At the DFT (PBE) level, orthorhombic Cs$_{2}$TeOF$_{4}$ [Cmcm] shows a formation energy from the elements of -2.30 eV per atom. At the hybrid DFT (HSE06) level, monoclinic RbNa$_{2}$B$_{3}$O$_{6}$ [Cc] shows a formation energy from the elements of -2.32 eV per atom.